{"formula": "monoclinic Ag1 Cd1 In1 Se3", "sg": "Cm", "case": "F atom occupying a Se lattice site, Wyckoff site 2a, x = 0.5, y = 0, z = 0.25", "xc": "HSE06", "(+/0) CTL above the VBM [eV]": 0.73, "(+/0) CTL below the CBM [eV]": 0.01}
{"formula": "chalcopyrite-type zinc silicon phosphide", "case": "As atom occupying a Si lattice site", "xc": "HSE06", "(+/0) CTL above the VBM [eV]": 1.56, "(+/0) CTL below the CBM [eV]": 0.42, "(0/-) CTL above the VBM [eV]": 1.94, "(0/-) CTL below the CBM [eV]": 0.05}